First-principles data

Ba6MgLi [I4/mmm] by r2SCAN+SOC => conventional cell volume 878.9 Å³, number of formula units Z 2
Ti3Mo3IrAl [R3, #146] by LDA => conventional cell volume (hexagonal axes) 355.7 Å³, number of atoms in the cell 24
oldhamite (CaS) by PET-OMat-S+D3(BJ) (machine-learned potential) => conventional cell volume (Z = 4) 179.6 Å³, volume per atom 22.44 Å³
Cs2NaI [R-3m] by PBE => conventional cell volume (hexagonal axes) 853.2 Å³, number of atoms in the cell 12